DFT results

- cubic Fe (100) on top of hexagonal Ru2B3 (10-12): r2SCAN+rVV10 work of separation 4.35 J/m², shortest distance across 1.99 Å, contact potential -1.13 eV
- I41/amd Sn(100) on Pmc21 AlInN2(100) [wurtzite (11-20)]: r2SCAN+rVV10 with HSE06 band edges (remark: this method failed a lab check: a barrier's change between two metals on one substrate) electron barrier 0.448 eV, hole barrier 2.07 eV
- wurtzite BeO [P63mc, #186], F_O center: hybrid DFT (HSE06) (remark: some electrons of F_O(-3) may be the host's own) transition level above valence band (-1/-3) 8.91 eV, transition level below conduction band (-1/-3) 0.67 eV
- ZnBe2Te3 [Cc, #9]: hybrid DFT (HSE06) formation energy -0.53 eV/atom